Within DFT-r2SCAN, Rb2Mg2AsSb in P4mm is found to have a calculated band-gap energy of 1.46 eV. cubic GaAs(110) with a rhombohedral MoS2(0001) overlayer was studied in r²SCAN+rVV10, where its work of separation per unit area equals 0.26 J/m^2, its shortest interfacial contact distance equals 3.41 Å and its interface dipole (ID) equals 0.15 eV. Ba2CeGaS5 in Cmc21 was studied in r²SCAN+rVV10, where its Ba 5p electron count per atom (filled states) equals 6.0, its occupied Ba 5p band center relative to the valence band maximum equals -13.35 eV, its Ce 5d electron count per atom (filled states) equals 1.8, its Ce 4f electron count per atom (filled states) equals 1.2, its occupied Ce 4f band center relative to the valence band maximum equals -0.34 eV and its Ga 4s electron count per atom (filled states) equals 1.0. Within DFT-r2SCAN, tetragonal La2FePt3As4 in P-4m2 is found to have a D(EF) of 0.46 per eV per atom. Within DFT-r2SCAN, amorphous Co0.62B0.33Ni0.05 (remark: a learned potential made the glass) is found to have a density of 7.98 g/cc. Within r²SCAN+rVV10, BaMn4Sb12 in Im-3 is found to have an E_f of -0.22 eV/atom. Within DFT-r2SCAN, Ca6Au5Ge in Cmmm is found to have a shortest Ca–Ge bond length of 3.10 Å and a shortest Ca–Au bond length of 3.12 Å. orthorhombic Bi2O3 in Pbcn was studied in DFT-r2SCAN, where its Fröhlich α (electrons) equals 2.13, its polaronic binding energy of a conduction electron equals 98 meV, its electron polaron mass equals 0.86 m0, its valence-band Fröhlich constant equals 4.06, its hole polaron binding energy equals 191 meV and its average LO phonon energy equals 45 meV. Within r²SCAN+rVV10, triclinic C11H10N2O4 in P-1 is found to have an energy above the ground-state hull of 190 meV atom⁻¹, an energy of cohesion of 5.13 eV/atom and a density of 1.51 g/cc. tetragonal Ca2EuSbBr3 in P4/mmm was studied in r²SCAN+U, where its mean Eu spin moment together with the spin it induces in its surroundings equals 6.98 μB. Within DFT-PBEsol, tetragonal RuZn5 in I4/m is found to have a total magnetic moment per atom of 0.00 μ_B/atom. Within BEEF-vdW, Ir2Ga3 in P-3m1 is found to have a lowest zone-center optical phonon frequency (negative if imaginary) of 85.69 1/cm.